Calculated properties

Na2HgMnI6 (R3) / HSE06 / calculated E_gap: 2.61 eV
Ir5Sn7 (I4mm), (211) surface, outermost layer Sn, subsurface IrSn / r2SCAN / work function: 4.60 eV
TmRhSn (P-62m), (11-21) surface, outermost layer Rh, subsurface Sn / r2SCAN / work function: 4.28 eV
RbIrF5 (C2/c) / r2SCAN / largest on-site spin moment (sphere-integrated): 0.50 μB / energy of the most stable non-altermagnetic spin configuration with respect to the most stable altermagnetic one: -0.6 meV per magnetic atom
Pt4S3Se5 (P3m1), +3% biaxial strain in the (0001) plane / LDA (VWN) / near-Fermi-level density of states (DOS, window half-width ≈ 0.4 eV): 0.273 states/eV per atom
ZnGaCr4S8 (F-43m) / r2SCAN / volume magnetization μ_0M: 0.57 T / spin polarization of the density of states at the Fermi level: 71 %
InAl3As3Sb (P3m1) / BEEF-vdW / V/N: 26.9 Å³ per atom
Pd3In2Bi2 (R-3m) / r2SCAN+rVV10 / bulk elastic modulus: 62 GPa
In3AlAs2Sb2 (Cmm2), uniaxially strained by +0.5% along [010] / HSE06 / longest center-to-vertex distance in the As coordination polyhedron: 2.684 Å / ⟨ε_⊥⟩: -0.132 %
CsBiS2 (R3m) / PBEsol / lowest zone-center optical phonon frequency (negative if imaginary): 44.05 1/cm / mean electronic dielectric constant ε_∞: 7.913 / κ_l,avg (300 K): 1.646 W m⁻¹ K⁻¹ / phonon thermal conductivity κ_ph in the plane normal to c at 300 K: 1.855 W m⁻¹ K⁻¹ / phonon thermal conductivity along the c-axis at 300 K: 1.229 W m⁻¹ K⁻¹ / mean κ_lat of the monoisotopic crystal at T = 300 K: 1.647 W m⁻¹ K⁻¹
BaAuGa3 (Cmcm) / r2SCAN / PDOS(E_F) of barium 5d orbitals per eV per atom of Ba: 0.38 / PDOS(E_F) of gold 5d orbitals per eV per atom of Au: 0.096 / PDOS(E_F) of gallium 4s orbitals per eV per atom of Ga: 0.064 / PDOS(E_F) of gallium 4p orbitals per eV per atom of Ga: 0.31
GeSiSe4 (Aea2) / r2SCAN+rVV10 / formation enthalpy: -0.40 eV per atom
LaTaO4 (P2/c) / HSE06 / calculated E_gap: 5.53 eV
Sr2Au4Ge3Si (P-4m2) / r2SCAN / absorptive part of the interband relative permittivity at 3 eV: 11 / absorptive part of the interband relative permittivity at 5 eV: 7.1
CePd3In2 (Pnma) / r2SCAN / g(E_F): 0.44 per eV per atom
Zr2ZnGe (P21/m) / r2SCAN / magnitude of e²qQ/h at the Ge site: 8.97 MHz / maximum germanium nuclear quadrupole resonance (NQR) frequency: 1.42 MHz